The (01-11) surface of Sr3HfTi2O9 (P-3m1) (ending in Sr3O3 over HfTi2O6, from the bulk band edges) was studied in HSE06, where its VBM depth below vacuum equals 4.79 eV.

Ga5 Mn1 V1 (Cmmm, no. 65) was studied in r2SCAN, where its ΔH_f equals -0.21 eV per atom.

Within r2SCAN, Ag4 Ge2 La3 Sn2 (Immm, no. 71) is found to have a Fermi-level DOS projected onto Ge 4p orbitals (per eV per Ge atom) of 0.12.

C1 N2 S3 Y6 (C2/m, no. 12) was studied in r2SCAN, where its optical reflectivity R at 450 nm equals 20 %, its optical reflectivity R at 550 nm equals 19 %, its optical reflectivity R at 633 nm equals 11 % and its optical reflectivity R at 650 nm equals 11 %.

As1 Sc4 Se3 (Pmmm, no. 47) was studied in r2SCAN+rVV10, where its ρ_calc equals 5.05 g/cm3, its cohesive energy of the solid equals 5.32 eV per atom and its electronic density of states at the Fermi level N(E_F) equals 0.545 per eV per atom.

Ag₂SiS₃(101̄) covered by TmTl(111) was studied in r2SCAN+rVV10, where its minimum interfacial distance equals 2.62 Å and its interface dipole potential step ΔV equals -1.08 eV.

Ba4SbP (C2/c) was studied in r2SCAN+rVV10, where its cohesive energy of the solid equals 3.59 eV per atom, its ρ_calc equals 4.69 g/cm3 and its SOC-corrected formation energy equals -1.047 eV per atom.

Within r2SCAN, Ag2 F6 Na1 Y1 (C2/m, no. 12) is found to have an electron effective mass of 0.58 m0.

C4 Nb1 Si2 Ta1 (P3m1, no. 156) (-1.6% uniaxial strain along [11-20]) was studied in r2SCAN, where its min. optical phonon freq. at Γ (imag. as negative) equals 79.70 cm^-1.

LuAlB2O6 (R-3) (+0.8% biaxial strain in the (0001) plane) was studied in HSE06, where its V/N equals 9.6 Å³/atom.

Within r2SCAN, ordered Zr₀.₅Ti₀.₅ (Pmc2₁, no. 26) is found to have a ΔH_f of 0.05 eV per atom.

Within r2SCAN, a self-trapped electron in AgCuGa2O4 (P-6m2) (remark: no self-trapped carrier was found) is found to have a self-trapping energy of 0.00 eV.